First-principles data

| compound | symmetry | system | method | remark | result |
|---|---|---|---|---|---|
| hexagonal La2O3 | - | free carriers (electrons) | r2SCAN + spin-orbit coupling | - | maximum S²σ/τ at 300 K 23 ×10¹⁰ W/(m K² s); maximum S²σ/τ at 600 K 46 ×10¹⁰ W/(m K² s); maximum S²σ/τ at 900 K 58 ×10¹⁰ W/(m K² s) |
| Sr3Ge2P4 | No. 14 | - | HSE06 with spin-orbit coupling where it matters, over all directions | - | average electron effective mass 0.70 m₀ |
| WTi2Si6 | C222 | - | GGA-PBEsol | - | formation energy from the elements -0.6 eV atom⁻¹ |
| GaTlLi2Se4 | No. 82 | - | PET-OMAD-S+D3(BJ) (machine-learned potential) | - | volume per atom 24 Å³/atom |
| Pt2Ta8C7 | No. 164 | - | r²SCAN | - | volumetric mass density 15.43 g/cm^3; energy relative to competing phases 57 meV atom⁻¹; cohesive energy (E_coh) 8.20 eV atom⁻¹; density of states at the Fermi level 0.39 per eV per atom |
| zinc blende Ge0.5Si0.5 | - | - | G₀W₀@r2SCAN (with r2SCAN's spin-orbit coupling added) | - | calculated E_g^dir (G0W0+SOC) 2.52 eV; calculated energy difference between the lowest direct and fundamental quasiparticle gaps (G₀W₀ including spin–orbit coupling) 1.32 eV |
| Sn6Au4Ba | No. 187 | - | r²SCAN | - | interband part of Im ε(ω) at a photon energy of 3 eV 12; interband part of Im ε(ω) at a photon energy of 5 eV 3.9 |
| RuCoCaSi2 | No. 119 | - | r²SCAN | - | wavelength of the reflectance dip 470 nm; minimum reflectance of the dip 37 % |
| WTl2O4 | No. 164 | hole-type charge carriers | r2SCAN + spin-orbit coupling | - | Seebeck coefficient at 900 K and a carrier concentration of 1e+18 cm⁻³ 763 μV K⁻¹; Seebeck coefficient at 900 K and a carrier concentration of 1e+19 cm⁻³ 565 μV K⁻¹; Seebeck coefficient at 900 K and a carrier concentration of 1e+20 cm⁻³ 366 μV K⁻¹; Seebeck coefficient at 900 K and a carrier concentration of 1e+21 cm⁻³ 162 μV K⁻¹ |
| HfNi4Pd | F-43m | - | r²SCAN | - | g(E_F) 0.79 per eV per atom |
| ordered Mg0.5Cd0.25Zn0.25O | No. 156 | (0001) plane strained biaxially by -1.2% | r²SCAN | doubtful | static dielectric constant κ 8 |
| NpSbTe4 | No. 12 | - | r2SCAN+rVV10 | - | principal component of the electric field gradient at the antimony site 5.12 ×10²¹ V/m²; asymmetry parameter of the electric field gradient at Sb 0.13; absolute value of the nuclear quadrupole coupling constant of antimony 67.3 MHz; highest-frequency Sb NQR line 20.1 MHz |
| InNi2Y | No. 51 | - | GGA-PBEsol | - | θ_D from elastic constants 327.8 K |
| V3HfO8 | No. 71 | - | GGA-PBEsol | - | volume per atom 10 Å³/atom |
| In2Po5 | C2/m | - | r2SCAN+rVV10 | - | average net Bader charge per In atom 0.63 e; average net Bader charge per Po atom -0.25 e |
| La2Ge2Te | No. 166 | - | r2SCAN+rVV10 | - | lanthanum 5d occupation number per atom 2.1; lanthanum 4f occupation number per atom 0.2; E_F-referenced center of mass of the occupied La 4f partial DOS -1.93 eV; germanium 4s occupation number per atom 1.3; E_F-referenced center of mass of the occupied Ge 4s partial DOS -8.68 eV; germanium 4p occupation number per atom 2.7 |
| Cr5CuS8 | No. 216 | - | r2SCAN + spin-orbit coupling | - | Cu orbital moment for magnetization along the a axis 0.014 Bohr magnetons |
| InPd2Ca6 | No. 71 | - | r²SCAN | - | Fermi-level DOS projected onto Ca 3d orbitals (per eV per Ca atom) 0.46; Fermi-level DOS projected onto Pd 4d orbitals (per eV per Pd atom) 0.094; Fermi-level DOS projected onto In 5s orbitals (per eV per In atom) 0.028; Fermi-level DOS projected onto In 5p orbitals (per eV per In atom) 0.76 |
| GdFe2Si2 | I4/mmm | (001) surface, ending in half a plane of Gd over Si | r²SCAN | - | atom-projected moment m of the Gd atoms closest to the surface 7.11 Bohr magnetons; atom-projected moment m of the Fe atoms closest to the surface 2.51 Bohr magnetons |
| Pbcn CaB2O4(001) on P21/c As2Se3(010) | - | - | r2SCAN+rVV10 | - | W_sep 0.341 J/m²; shortest interfacial contact distance 2.98 angstrom; dipole-induced potential shift at the interface -0.244 eV |
| AlPtLaO6 | No. 149 | - | r²SCAN | - | compression modulus 148 GPa |
| KNdS2 | R-3m | - | r2SCAN+rVV10 | - | compression modulus 45 GPa |
| Al12Sr | No. 139 | - | r²SCAN | - | formation energy from the elements 0.0 eV atom⁻¹ |
| Mg2RhGa3 | P63/mmc | - | r²SCAN | - | reflectivity (450 nm) 56 %; reflectivity (550 nm) 60 %; reflectivity (633 nm) 60 %; reflectivity (650 nm) 59 % |
| KCl5(010) | No. 8 | - | r2SCAN+rVV10 | - | γ_surf 0.1 J/m² |
| MgCa2BaSi2O8 | No. 147 | - | r²SCAN | - | r2SCAN Boltzmann-transport lattice thermal conductivity κ_l along the best-conducting direction at 300 K 3.81 W/(m·K) |
| W5Si3 | C2/c | Hf substituting for W (15-fold site), 1 in 20 | GGA-PBEsol | - | energy of substitution -1.2 eV |
| RhSc2Ge2 | No. 12 | - | r²SCAN | - | interband part of Im ε(ω) at a photon energy of 3 eV 13; interband part of Im ε(ω) at a photon energy of 5 eV 10 |
| Al7P4Sb3 | No. 146 | - | r²SCAN | - | static dielectric constant κ 11 |
| BiHf3 | No. 223 | fixed Nb3Bi cell | r²SCAN | - | density of electronic states g(E) within roughly 0.2 eV on either side of the Fermi level 1.024 states/eV per atom |
| orthorhombic MoP2(111)/cubic CaS(100) Schottky contact, lattice match 2 | - | - | r2SCAN+rVV10 with HSE06 band edges | this method failed a lab check: a barrier's change between two metals on one substrate | n-type Schottky barrier height 1.64 eV; p-type Schottky barrier height 1.76 eV |
| DyCsSb2TeSe4 | No. 62 | - | r2SCAN+rVV10 | - | volumetric mass density 5.68 g/cm^3; energy relative to competing phases 31 meV atom⁻¹ |